{"compound": "ReBa2LiN4", "space_group": "P21/m", "system": "antisite lithium on the barium sublattice (Li_Ba), at (0.69, 0.25, 0.42), Wyckoff 2e, for the growth condition that minimizes the defect's E_f", "method": "r2SCAN with HSE06 band edges", "remark": "further charges may be stable", "midgap formation energy [eV]": 1.91}
{"compound": "Cr3Rh", "space_group": "Pm-3n", "method": "r²SCAN", "remark": "With all its spins parallel, the crystal lies 283 meV per spin above this order in r2SCAN, which is far less than in the model. So its spins don't follow the model, and none of these values can be relied on", "paramagnetic Curie–Weiss temperature [K]": -3380}
{"compound": "Sn2HfSSe5", "space_group": "P3m1", "method": "TASK", "electron effective mass [m0]": 0.43}
{"compound": "lawsonite (CaAl2Si2O7(OH)2·H2O)", "space_group": "Cmcm", "method": "HSE", "calculated electronic band gap [eV]": 7.2}
{"compound": "ZnTe2O5", "space_group": "Pbcn", "method": "r²SCAN", "energy above the ground-state hull [meV/atom]": 25, "cohesive energy per atom [eV/atom]": 3.74, "density ρ [g/cm3]": 5.68, "E_form (SOC) [eV/atom]": -1.198}
{"compound": "BiScSr2O6", "space_group": "R-3", "system": "at the lattice parameters of Ba2ScBiO6", "method": "GGA-PBEsol", "lowest zone-center optical phonon frequency (negative if imaginary) [cm⁻¹]": -41.05}
{"compound": "ReB2-type RuB2", "method": "r²SCAN", "Ru 4d projected DOS at the Fermi level (states/eV per Ru atom)": 0.73, "B 2p projected DOS at the Fermi level (states/eV per B atom)": 0.12}
{"compound": "Al3TaTi2", "space_group": "Cmmm", "method": "PET-OMAD-S (machine-learned potential)", "remark": "without LO-TO splitting", "highest optical phonon frequency at Γ [cm⁻¹]": 312}
{"compound": "Ga2BaAs2", "space_group": "P21/c", "system": "at 600 kelvin", "method": "r2SCAN+rVV10", "κ_lat (a axis) [W/(m·K)]": 1.1, "κ_ph ∥ b [W/(m·K)]": 1.2, "phonon thermal conductivity parallel to c [W/(m·K)]": 1.5}
{"compound": "Sn4Ga4Sr3", "space_group": "Immm", "method": "r²SCAN", "first-neighbor distance r(Ga–Ga) [Å]": 2.40, "nearest-neighbour Ga–Sn distance [Å]": 2.64, "nearest-neighbour Sr–Sn distance [Å]": 3.56, "nearest-neighbour Sr–Ga distance [Å]": 3.58}
{"compound": "O_i at the C54-TiSi2(111)/Si(001) interface", "system": "2D concentration of 1.12×10¹⁴ atoms per cm²", "method": "HSE", "remark": "an idealized interface; the same calculation in r2SCAN failed its lab check", "electron Schottky barrier height [eV]": 0.45, "p-type Schottky barrier height [eV]": 0.70}
{"compound": "Sr2Ni4GeP3", "space_group": "P4mm", "method": "r²SCAN", "mean Sr Bader volume [Å³]": 17.8, "mean Ni Bader volume [Å³]": 12.9, "mean Ge Bader volume [Å³]": 20.1, "mean P Bader volume [Å³]": 20.7}
{"compound": "Lu2BaS4", "space_group": "Pnma", "system": "at 300 kelvin", "method": "r²SCAN", "upper cut-off frequency enclosing 50% of the integrated spectral thermal conductivity κ(ω) for 100 nm grains [cm⁻¹]": 57, "upper cut-off frequency enclosing 90% of the integrated spectral thermal conductivity κ(ω) for 100 nm grains [cm⁻¹]": 111}
{"compound": "C8H7BrO", "space_group": "Cc", "method": "r2SCAN+rVV10", "electron effective mass [m0]": 20.00}
{"compound": "tetragonal YC2", "space_group": "I4/mmm", "system": "at 600 kelvin", "method": "r²SCAN", "κ-weighted median phonon group velocity for transport along the most conductive direction [km/s]": 5.3}
{"compound": "MnSb2F12", "space_group": "P-1", "method": "r2SCAN+U+rVV10", "11 component of the elastic stiffness tensor in Voigt notation [GPa]": 40.0, "12 component of the elastic stiffness tensor in Voigt notation [GPa]": 13.1, "13 component of the elastic stiffness tensor in Voigt notation [GPa]": 14.4, "22 component of the elastic stiffness tensor in Voigt notation [GPa]": 54.7, "23 component of the elastic stiffness tensor in Voigt notation [GPa]": 20.6, "33 component of the elastic stiffness tensor in Voigt notation [GPa]": 41.6}
{"compound": "La2Ir4AlSi3", "space_group": "P-4m2", "method": "r²SCAN", "G [GPa]": 59.1, "Young's modulus E [GPa]": 159, "Poisson ratio": 0.34, "density ρ [g/cm3]": 10.8, "inverse volume compressibility [GPa]": 169, "A_U": 0.35}
{"compound": "C32H22CuF2N6S4", "space_group": "C2/m", "method": "r2SCAN+rVV10", "S quadrupolar coupling constant C_Q (absolute value) [MHz]": 31.6, "S NQR frequency ν_NQR (highest line) [MHz]": 15.9, "V_zz at the F nucleus [×10²¹ V/m²]": 27.3, "EFG asymmetry (F)": 0.18}
{"compound": "(11-2)-oriented W3Ta2Si10 surface", "space_group": "C2/m", "method": "r²SCAN", "surface formation energy [J/m^2]": 2.0}
{"compound": "RhEuGe3", "space_group": "I4mm", "method": "r²SCAN", "g(E_F) [per eV per atom]": 0.48}
{"compound": "ScZrCoZn", "space_group": "P4mm", "method": "HISS", "density of states within about 0.4 eV of the Fermi energy [states/eV per atom]": 0.460, "near-E_F spin polarization [%]": 9.71, "highest spin moment of any atom [μB]": 1.803}
{"compound": "(001)-oriented Tl2Sb2TeSeS2 surface", "space_group": "P-1", "method": "r2SCAN+rVV10", "surface formation energy [J/m^2]": 0.2}
{"compound": "CoYGe2", "space_group": "Cmcm", "method": "r²SCAN", "average vibrational frequency of the yttrium atoms [cm⁻¹]": 128, "average vibrational frequency of the cobalt atoms [cm⁻¹]": 213, "average vibrational frequency of the germanium atoms [cm⁻¹]": 168}
{"compound": "Ta3LiO8", "space_group": "P21/c", "method": "GGA-PBEsol", "remark": "doubtful: two programs disagree under PBEsol", "hole effective mass m_h* harmonically averaged over directions [m0]": 2.149}